First-principles data

r2SCAN predicts that Ag₂CuGeS₄ [I4̄] has a N_4d(E_F) of Ag in states/(eV·Ag atom) of 0.53, a N_3d(E_F) of Cu in states/(eV·Cu atom) of 1.40, a N_4s(E_F) of Ge in states/(eV·Ge atom) of 0.010, a N_4p(E_F) of Ge in states/(eV·Ge atom) of 0.045 and a N_3p(E_F) of S in states/(eV·S atom) of 1.02.

r2SCAN predicts that CeNi4Al [Cmmm] has a N_5d(E_F) of Ce in states/(eV·Ce atom) of 0.71, a N_4f(E_F) of Ce in states/(eV·Ce atom) of 2.30, a N_3d(E_F) of Ni in states/(eV·Ni atom) of 0.49 and a N_3p(E_F) of Al in states/(eV·Al atom) of 0.36.

r2SCAN predicts that Fe2CoPt4Cu [P4mm] has a N_3d(E_F) of Fe in states/(eV·Fe atom) of 0.82, a N_3d(E_F) of Co in states/(eV·Co atom) of 1.15, a N_5d(E_F) of Pt in states/(eV·Pt atom) of 0.30 and a N_3d(E_F) of Cu in states/(eV·Cu atom) of 0.19.

r2SCAN predicts that Fe14NiIr [Cmmm] has a N_3d(E_F) of Fe in states/(eV·Fe atom) of 0.43, a N_3d(E_F) of Ni in states/(eV·Ni atom) of 0.19 and a N_5d(E_F) of Ir in states/(eV·Ir atom) of 0.26.

r2SCAN gives Ti₄MnIr₅ intermetallic [P4/mmm] a N_3d(E_F) of Ti in states/(eV·Ti atom) of 0.95, a N_3d(E_F) of Mn in states/(eV·Mn atom) of 0.16 and a N_5d(E_F) of Ir in states/(eV·Ir atom) of 0.52.

r2SCAN predicts that Nb3RuIr2 [Cmmm] has a N_4d(E_F) of Nb in states/(eV·Nb atom) of 0.98, a N_4d(E_F) of Ru in states/(eV·Ru atom) of 0.69 and a N_5d(E_F) of Ir in states/(eV·Ir atom) of 0.47.

r2SCAN+rVV10 gives PtTe₂I [C2/m] a N_5d(E_F) of Pt in states/(eV·Pt atom) of 0.12, a N_5s(E_F) of Te in states/(eV·Te atom) of 0.014, a N_5p(E_F) of Te in states/(eV·Te atom) of 0.46 and a N_5p(E_F) of I in states/(eV·I atom) of 0.57.

r2SCAN gives Ag₆ZnGa₈ intermetallic [R3̄] a N_4d(E_F) of Ag in states/(eV·Ag atom) of 0.057, a N_3d(E_F) of Zn in states/(eV·Zn atom) of 0.003, a N_4s(E_F) of Ga in states/(eV·Ga atom) of 0.088 and a N_4p(E_F) of Ga in states/(eV·Ga atom) of 0.29.

r2SCAN gives ordered SrZn₂Ga₀.₅Al₁.₅ [P4̄m2] a N_4d(E_F) of Sr in states/(eV·Sr atom) of 0.50, a N_3d(E_F) of Zn in states/(eV·Zn atom) of 0.014, a N_4s(E_F) of Ga in states/(eV·Ga atom) of 0.054, a N_4p(E_F) of Ga in states/(eV·Ga atom) of 0.39 and a N_3p(E_F) of Al in states/(eV·Al atom) of 0.51.

r2SCAN predicts that CaLa₂Au intermetallic [P4mm] has a N_3d(E_F) of Ca in states/(eV·Ca atom) of 0.47, a N_5d(E_F) of La in states/(eV·La atom) of 1.09, a N_4f(E_F) of La in states/(eV·La atom) of 0.11 and a N_5d(E_F) of Au in states/(eV·Au atom) of 0.072.

r2SCAN predicts that scandium titanium sulfide (ScTiS) [P4/nmm] has a N_3d(E_F) of Sc in states/(eV·Sc atom) of 0.23, a N_3d(E_F) of Ti in states/(eV·Ti atom) of 0.36 and a N_3p(E_F) of S in states/(eV·S atom) of 0.024.

r2SCAN gives CaAu₃Zn₂ intermetallic [Cmcm] a N_3d(E_F) of Ca in states/(eV·Ca atom) of 0.34, a N_5d(E_F) of Au in states/(eV·Au atom) of 0.050 and a N_3d(E_F) of Zn in states/(eV·Zn atom) of 0.007.

r2SCAN gives Ir₂ZrAl intermetallic [P4/mmm] a N_5d(E_F) of Ir in states/(eV·Ir atom) of 0.29, a N_4d(E_F) of Zr in states/(eV·Zr atom) of 0.61 and a N_3p(E_F) of Al in states/(eV·Al atom) of 0.13.

r2SCAN predicts that yttrium scandium sulfide (YSc₂S₄) [Cmcm] has a N_4d(E_F) of Y in states/(eV·Y atom) of 0.32, a N_3d(E_F) of Sc in states/(eV·Sc atom) of 1.05 and a N_3p(E_F) of S in states/(eV·S atom) of 0.054.

r2SCAN predicts that HfMnPt₂ intermetallic [P4/mmm] has a N_5d(E_F) of Hf in states/(eV·Hf atom) of 0.40, a N_3d(E_F) of Mn in states/(eV·Mn atom) of 0.37 and a N_5d(E_F) of Pt in states/(eV·Pt atom) of 0.15.

r2SCAN gives Sr2Ni4Ga3 [Cmce] a N_4d(E_F) of Sr in states/(eV·Sr atom) of 0.35, a N_3d(E_F) of Ni in states/(eV·Ni atom) of 0.52, a N_4s(E_F) of Ga in states/(eV·Ga atom) of 0.054 and a N_4p(E_F) of Ga in states/(eV·Ga atom) of 0.41.

r2SCAN gives ScHf2NbC4 [P2/m] a N_3d(E_F) of Sc in states/(eV·Sc atom) of 0.071, a N_5d(E_F) of Hf in states/(eV·Hf atom) of 0.078, a N_4d(E_F) of Nb in states/(eV·Nb atom) of 0.13 and a N_2p(E_F) of C in states/(eV·C atom) of 0.17.

r2SCAN predicts that Co2VIn [P4/mmm] has a N_3d(E_F) of Co in states/(eV·Co atom) of 0.28, a N_3d(E_F) of V in states/(eV·V atom) of 1.27, a N_5s(E_F) of In in states/(eV·In atom) of 0.016 and a N_5p(E_F) of In in states/(eV·In atom) of 0.064.

r2SCAN gives LiU2PuS4 [P2/m] a N_6d(E_F) of U in states/(eV·U atom) of 0.23, a N_5f(E_F) of U in states/(eV·U atom) of 0.67, a N_6d(E_F) of Pu in states/(eV·Pu atom) of 0.21, a N_5f(E_F) of Pu in states/(eV·Pu atom) of 0.95 and a N_3p(E_F) of S in states/(eV·S atom) of 0.043.

r2SCAN+rVV10 predicts that Sn₆SbTe₃Se₂ [C2/m] has a N_5s(E_F) of Sn in states/(eV·Sn atom) of 0.15, a N_5p(E_F) of Sn in states/(eV·Sn atom) of 0.16, a N_5s(E_F) of Sb in states/(eV·Sb atom) of 0.020, a N_5p(E_F) of Sb in states/(eV·Sb atom) of 0.66, a N_5s(E_F) of Te in states/(eV·Te atom) of 0.021 and a N_5p(E_F) of Te in states/(eV·Te atom) of 0.31.

r2SCAN predicts that BaSr₄Pd intermetallic [C2/m] has a N_5d(E_F) of Ba in states/(eV·Ba atom) of 0.91, a N_4d(E_F) of Sr in states/(eV·Sr atom) of 0.52 and a N_4d(E_F) of Pd in states/(eV·Pd atom) of 0.071.

r2SCAN gives Zr₂Pt intermetallic [I4/mcm] a N_4d(E_F) of Zr in states/(eV·Zr atom) of 1.12 and a N_5d(E_F) of Pt in states/(eV·Pt atom) of 0.19.

r2SCAN+U+rVV10 gives LiCo2Cl6 [C2/c] a N_3d(E_F) of Co in states/(eV·Co atom) of 0.70 and a N_3p(E_F) of Cl in states/(eV·Cl atom) of 0.36.

r2SCAN predicts that BaAu5In2 [Immm] has a N_5d(E_F) of Ba in states/(eV·Ba atom) of 0.46, a N_5d(E_F) of Au in states/(eV·Au atom) of 0.070, a N_5s(E_F) of In in states/(eV·In atom) of 0.12 and a N_5p(E_F) of In in states/(eV·In atom) of 0.49.

r2SCAN predicts that V₁₃Pd₃ intermetallic [Amm2] has a N_3d(E_F) of V in states/(eV·V atom) of 0.79 and a N_4d(E_F) of Pd in states/(eV·Pd atom) of 0.31.

r2SCAN+rVV10 predicts that AgSb₂TeSe₃ [R3̄m] has a N_4d(E_F) of Ag in states/(eV·Ag atom) of 0.13, a N_5s(E_F) of Sb in states/(eV·Sb atom) of 0.25, a N_5p(E_F) of Sb in states/(eV·Sb atom) of 0.033, a N_5s(E_F) of Te in states/(eV·Te atom) of 0.006, a N_5p(E_F) of Te in states/(eV·Te atom) of 0.77 and a N_4p(E_F) of Se in states/(eV·Se atom) of 0.47.

r2SCAN predicts that calcium gold zinc silicide (Ca₂AuZn₄Si₃) [P4̄m2] has a N_3d(E_F) of Ca in states/(eV·Ca atom) of 0.24, a N_5d(E_F) of Au in states/(eV·Au atom) of 0.070, a N_3d(E_F) of Zn in states/(eV·Zn atom) of 0.011 and a N_3p(E_F) of Si in states/(eV·Si atom) of 0.30.

r2SCAN predicts that V5Mn [Imma] has a N_3d(E_F) of V in states/(eV·V atom) of 1.00 and a N_3d(E_F) of Mn in states/(eV·Mn atom) of 0.50.

r2SCAN gives ScTiPd₄Al₂ intermetallic [P4/mmm] a N_3d(E_F) of Sc in states/(eV·Sc atom) of 0.47, a N_3d(E_F) of Ti in states/(eV·Ti atom) of 1.37, a N_4d(E_F) of Pd in states/(eV·Pd atom) of 0.27 and a N_3p(E_F) of Al in states/(eV·Al atom) of 0.44.

r2SCAN predicts that calcium rhodium germanide (Ca₃Rh₆Ge₅) [Pmmn] has a N_3d(E_F) of Ca in states/(eV·Ca atom) of 0.23, a N_4d(E_F) of Rh in states/(eV·Rh atom) of 0.32, a N_4s(E_F) of Ge in states/(eV·Ge atom) of 0.028 and a N_4p(E_F) of Ge in states/(eV·Ge atom) of 0.32.

r2SCAN gives SrCu₂Au₁₀ intermetallic [Fmmm] a N_4d(E_F) of Sr in states/(eV·Sr atom) of 0.25, a N_3d(E_F) of Cu in states/(eV·Cu atom) of 0.094 and a N_5d(E_F) of Au in states/(eV·Au atom) of 0.067.

r2SCAN predicts that Y2ScZn2 [P4/mbm] has a N_4d(E_F) of Y in states/(eV·Y atom) of 0.93, a N_3d(E_F) of Sc in states/(eV·Sc atom) of 1.19 and a N_3d(E_F) of Zn in states/(eV·Zn atom) of 0.010.